First-principles data

Within r²SCAN+rVV10, the PtSSe/Mo<sub>0.75</sub>W<sub>0.25</sub>Se<sub>2</sub> vdW heterojunction is found to have an E<sub>bind</sub> of 15.97 meV/Å², a d<sub>interlayer</sub> of 3.532 Å and an interface dipole barrier of 0.034 eV.

InSe on HfS3 was studied in r²SCAN+rVV10, where its E<sub>bind</sub> equals 14.1 meV/Å², its d<sub>interlayer</sub> equals 3.45 Å and its interface dipole barrier equals 0.0168 eV.